Simulation summary

Formula  Symmetry  Functional  Result
Mg2HgO3  Pmmm, #47  PBEsol  unit cell volume (Z = 2) 136.6 Å³
Cu3P  P6322  vdW-DF-C09  unit cell volume 109.4 Å³; number of formula units Z 2
Cr3ZnFe8O16  P-4m2, #115  PBE+U  unit cell volume 316.1 Å³; number of formula units Z 1
ellisite (Tl3AsS3)  R3m, #160  PET-OMAD-S (machine-learned potential)  volume of the unit cell (hexagonal axes) 536.3 Å³; number of atoms in the cell 21
CH3F  P21/c, #14  PET-OMat-S+D3(BJ) (machine-learned potential)  volume of the conventional unit cell (20 atoms) 184.0 Å³
HgAsP  P41212, #92  r²SCAN  volume of the conventional unit cell 599.3 Å³; number of atoms in the cell 24; volume per atom 24.97 Å³
Ti4AuSiC2  P-6m2, #187  r²SCAN  unit-cell volume 106.9 Å³; number of atoms in the cell 8; volume per atom 13.36 Å³
Na2CdSnSe4  C2/m, #12  PET-OMat-S (machine-learned potential)  unit cell volume 401.5 Å³; number of atoms in the cell 16
TlHf2Te4  P-3m1, #164  r²SCAN+rVV10  unit cell volume 212.8 Å³; number of atoms in the cell 7
Ni3AgAl4  Cmmm, #65  PBEsol  volume of the unit cell 203.4 Å³; number of atoms in the cell 16
In2Ga2N3Sb  Amm2, #38  r²SCAN+SOC  unit cell volume (Z = 2) 279.4 Å³; volume per atom 17.46 Å³
Zn12Sn5Si7N24  C2, #5  r²SCAN  conventional cell volume (96 atoms) 1103 Å³